formula & space group & theory & remark & result \\
\hline
Te & Pm-3m & r2SCAN & - & unit cell volume 32.36 Å³; number of atoms in the cell 1; volume per atom 32.36 Å³ \\
Ga3InN2Sb2 & R3m & r2SCAN+D4 & - & unit cell volume (hexagonal axes) 487.7 Å³; number of formula units Z 3; volume per atom 20.32 Å³ \\
Mg7S5Se2 & I-4m2 & PBEsol & - & unit cell volume (Z = 2) 658.3 Å³; volume per atom 23.51 Å³ \\
La3Pt2CuIn3 & P-62m & PET-MAD-S 1.6 (machine-learned potential) & - & unit cell volume 213.6 Å³; number of atoms in the cell 9; volume per atom 23.73 Å³ \\
SrGeAs2O8 & C2/m & HSE06 & - & unit cell volume 319.5 Å³; number of atoms in the cell 24 \\
AlCu2Ag & F-43m & PBEsol & - & unit cell volume 215.7 Å³; number of formula units Z 4 \\
Pd2CaAs2 & I4/mmm & SevenNet-l3i5 (machine-learned potential) & - & unit cell volume 194.9 Å³; number of atoms in the cell 10 \\
Eu3In2P4 & Pnnm & HSEsol & - & unit cell volume (Z = 2) 451.4 Å³ \\
Heusler FeCo2In & Fm-3m & r2SCAN & - & unit cell volume (Z = 4) 209.8 Å³ \\
MnPt2Fe & Pmmm & PBEsol & not the ground state & unit cell volume (Z = 1) 54.99 Å³ \\
MgCd2Se3 & P-3m1 & r2SCAN+D3(BJ) & - & unit cell volume (6 atoms) 130.6 Å³; volume per atom 21.77 Å³ \\
Co2IrTa & P4/mmm & LDA & - & unit cell volume (Z = 1) 49.51 Å³ \\
Pb3Ag3Eu2Ca & P-6m2 & r2SCAN & - & unit cell volume 240.6 Å³; number of formula units Z 1; volume per atom 26.73 Å³ \\
Ba4Sc7HfZr4AsS23 & P1 & r2SCAN+rVV10 & - & unit cell volume (40 atoms) 1063 Å³; volume per atom 26.58 Å³ \\
BaF2 & P-62m & PBE & - & unit cell volume 164.7 Å³; number of formula units Z 3; volume per atom 18.30 Å³ \\
AuAgBr6 & P312 & PBEsol & - & unit cell volume 209.8 Å³; number of formula units Z 1 \\
ZnCo & P4/mmm & r2SCAN & - & unit cell volume (2 atoms) 24.16 Å³; volume per atom 12.08 Å³ \\
Zn4Mg2Se3S2Te & P1 & r2SCAN & - & unit cell volume 283.9 Å³; number of formula units Z 1 \\
Mo4WTa5 & P4/mmm & HISS & - & unit cell volume 165.1 Å³; number of formula units Z 1 \\
Ba4O3 & P-43m & vdW-DF-C09 & - & unit cell volume (Z = 1) 210.8 Å³ \\
Mn3ScS4 & R-3m & SevenNet-l3i5 (machine-learned potential) & - & unit cell volume (hexagonal axes) 405.5 Å³; number of formula units Z 3 \\
Pb2SeTe & C2/m & r2SCAN & - & unit cell volume 513.1 Å³; number of formula units Z 4; volume per atom 32.07 Å³ \\
ThFeTe3 & Cmcm & r2SCAN & - & unit cell volume (Z = 4) 569.4 Å³ \\
BaSb2 & P21/m & r2SCAN+rVV10 & - & unit cell volume (6 atoms) 212.3 Å³; volume per atom 35.38 Å³ \\